DFT results

* EuPt2 (Fd-3m), Ir substituting for Pt, 1 in 16: hybrid DFT (HSE06) spin polarization near the Fermi level 17.95 %, total magnetic moment per cell 56.57 μ_B, maximum local spin moment 7.013 μ_B
* CeRu2As2 (I4/mmm), +1% biaxial strain in the (001) plane: DFT (PBEsol) spin polarization near the Fermi level 51.59 %, maximum local spin moment 0.349 μ_B, strain-induced change in total energy 2.985 meV atom⁻¹, avg. in-plane stress (+ = tension) 2.825 GPa
* Fe4Pt4Ni (I4/mmm), (100) surface, 4.0 Å film: hybrid DFT (HSE06) (remark: doubtful) spin polarization near the Fermi level -19.73 %